## YScPd14 [P4/mmm, no. 123]
r2SCAN results
interband imaginary permittivity ε″ at 0.5 eV: 78
interband imaginary permittivity ε″ at 0.75 eV: 62
interband imaginary permittivity ε″ at 1 eV: 43
interband imaginary permittivity ε″ at 1.25 eV: 29
interband imaginary permittivity ε″ at 1.5 eV: 22
interband imaginary permittivity ε″ at 2 eV: 18

## Sc4CoCu2Zn [R-3m, no. 166]
r2SCAN results
interband imaginary permittivity ε″ at 3 eV: 9.3
interband imaginary permittivity ε″ at 5 eV: 7.3

## BaIrAuGa2 [P4/mmm, no. 123]
r2SCAN results
interband imaginary permittivity ε″ at 3 eV: 13
interband imaginary permittivity ε″ at 5 eV: 8.5

## HfMnPt6 [P4/mmm]
r2SCAN results
interband imaginary permittivity ε″ at 3 eV: 25
interband imaginary permittivity ε″ at 5 eV: 8.7